Computed values

Task: estimate the HSE06 hybrid DFT result for Ca3 O7 Sn2 (Cmc2_1).
Answer: volume 13.0 Å³ per atom